DFT results

crystal  symmetry  observed  method  result
PbGe2Br3Cl3  P1  -  r²SCAN  electronic part of the relative permittivity (ε_el) 4.45
Sr3Ga2N4  Pnna  -  r²SCAN  electronic part of the relative permittivity (ε_el) 5.54; lowest zone-centre optical mode frequency 35 1/cm; highest optical phonon frequency for q → 0 including the nonanalytic term 647 1/cm; average frequency of the IR-active modes 68 1/cm
Ge₃Br₄Cl₂  P1̄  -  r²SCAN  electronic part of the relative permittivity (ε_el) 4.67
high-pressure δ-vanadium(V) oxide  -  V2O5 (Pmmn): electronic permittivity = 4  r²SCAN  electronic part of the relative permittivity (ε_el) 7.94; frequency of the lowest-lying optical mode 103 1/cm; highest optical phonon frequency for q → 0 including the nonanalytic term 1008 1/cm; spectral width with ε′ < 0 between 770 and 1250 cm⁻¹ 0 1/cm
Tl₂HfF₆  F4̄3m  -  r²SCAN  electronic part of the relative permittivity (ε_el) 2.41; lowest zone-centre optical mode frequency -85 1/cm; highest optical phonon frequency for q → 0 including the nonanalytic term 603 1/cm
NaMgBN2  I-4m2  -  r²SCAN  electronic part of the relative permittivity (ε_el) 3.27; lowest zone-centre optical mode frequency 76 1/cm; highest optical phonon frequency for q → 0 including the nonanalytic term 1876 1/cm; average frequency of the IR-active modes 94 1/cm
Tl₂SnSb₂Se₆  P3̄  -  r²SCAN  electronic part of the relative permittivity (ε_el) 10.03
Na₂Pd(CN)₄  I4₁/a  -  HSE  electronic part of the relative permittivity (ε_el) 2.40; lowest zone-centre optical mode frequency -12 1/cm; highest optical phonon frequency for q → 0 including the nonanalytic term 2268 1/cm
CaPa2N4  Pnma  -  r²SCAN  electronic part of the relative permittivity (ε_el) 8.34; lowest zone-centre optical mode frequency 51 1/cm; highest optical phonon frequency for q → 0 including the nonanalytic term 713 1/cm
Zr₂Se₃S₃  Pm  -  r²SCAN  electronic part of the relative permittivity (ε_el) 7.91
SbBO₃  Cc  -  r²SCAN  electronic part of the relative permittivity (ε_el) 3.16; lowest zone-centre optical mode frequency 66 1/cm; highest optical phonon frequency for q → 0 including the nonanalytic term 1379 1/cm
AcBO₃  R3m  -  r²SCAN  electronic part of the relative permittivity (ε_el) 3.53
LiTl₂YF₆  Fm3̄m  -  r²SCAN  electronic part of the relative permittivity (ε_el) 3.05
LiAl(CN2)2  Pbcn  -  r²SCAN  electronic part of the relative permittivity (ε_el) 3.48; lowest zone-centre optical mode frequency 78 1/cm; highest optical phonon frequency for q → 0 including the nonanalytic term 2320 1/cm; total width of the hyperbolic bands 567 1/cm; wavenumber of the lowest infrared-active vibration 245 1/cm
Be₂B₃P₇O₂₄  C222  -  r²SCAN  electronic part of the relative permittivity (ε_el) 2.15
NiRuP₄  P2₁  -  r²SCAN  electronic part of the relative permittivity (ε_el) 28.72; frequency of the lowest-lying optical mode 140 1/cm; highest optical phonon frequency for q → 0 including the nonanalytic term 495 1/cm; refractive index for light polarised along the slowest principal axis 5.57; average Ni BEC -3.15 e
cubic potassium fluorosilicate  -  -  HSE  electronic part of the relative permittivity (ε_el) 1.79; lowest zone-centre optical mode frequency 34 1/cm; highest optical phonon frequency for q → 0 including the nonanalytic term 810 1/cm
lithium aluminum disulfide (LiAlS₂)  I4̄2d  -  r²SCAN  electronic part of the relative permittivity (ε_el) 4.00; lowest zone-centre optical mode frequency 139 1/cm; highest optical phonon frequency for q → 0 including the nonanalytic term 523 1/cm; average frequency of the IR-active modes 360 1/cm
Hf2Cl7  C2  -  r²SCAN  electronic part of the relative permittivity (ε_el) 3.71
Zn2P2S6  C2/m  -  r²SCAN  electronic part of the relative permittivity (ε_el) 6.06
lithium strontium vanadate (LiSrVO₄)  Cc  -  r²SCAN  electronic part of the relative permittivity (ε_el) 3.24
BiNbO4  P2/c  -  GGA-PBE  electronic part of the relative permittivity (ε_el) 6.81; lowest zone-centre optical mode frequency 51 1/cm; highest optical phonon frequency for q → 0 including the nonanalytic term 750 1/cm; total width of the hyperbolic bands 411 1/cm
Th₂AsO₅F  P1̄  -  r²SCAN  electronic part of the relative permittivity (ε_el) 3.66
SnGeSe2  Pmc21  -  r²SCAN  electronic part of the relative permittivity (ε_el) 14.24
Os4GeSi3  R3  -  r²SCAN  electronic part of the relative permittivity (ε_el) 21.76; lowest zone-centre optical mode frequency 124 1/cm; highest optical phonon frequency for q → 0 including the nonanalytic term 499 1/cm
CsBaSb  Pnma  -  r²SCAN  electronic part of the relative permittivity (ε_el) 6.37
CsCl-type thallium(I) chloride  -  electronic permittivity = 5.1 (square of refractive index)  r²SCAN  electronic part of the relative permittivity (ε_el) 5.11
InTiNbN₄  Ima2  -  r²SCAN  electronic part of the relative permittivity (ε_el) 9.69; lowest zone-centre optical mode frequency 60 1/cm; highest optical phonon frequency for q → 0 including the nonanalytic term 828 1/cm; average frequency of the IR-active modes 72 1/cm
AuRhS₂  R3̄m  -  r²SCAN  electronic part of the relative permittivity (ε_el) 12.39; lowest zone-centre optical mode frequency 85 1/cm; highest optical phonon frequency for q → 0 including the nonanalytic term 440 1/cm
stishovite (SiO2)  P42/mnm  SiO2 (phase not stated): electronic permittivity = 2.3 (square of refractive index)  r²SCAN  electronic part of the relative permittivity (ε_el) 3.26; lowest zone-centre optical mode frequency 232 1/cm; highest optical phonon frequency for q → 0 including the nonanalytic term 1060 1/cm; average frequency of the IR-active modes 513 1/cm
KPd2O3  R-3m  -  r²SCAN  electronic part of the relative permittivity (ε_el) 5.67; lowest zone-centre optical mode frequency 100 1/cm; highest optical phonon frequency for q → 0 including the nonanalytic term 600 1/cm; wavenumber of the lowest infrared-active vibration 100 1/cm; static birefringence Δn(0) 1.06
RbNa₂BN₂  I4/mmm  -  r²SCAN  electronic part of the relative permittivity (ε_el) 3.13; lowest zone-centre optical mode frequency 80 1/cm; highest optical phonon frequency for q → 0 including the nonanalytic term 1748 1/cm; average frequency of the IR-active modes 111 1/cm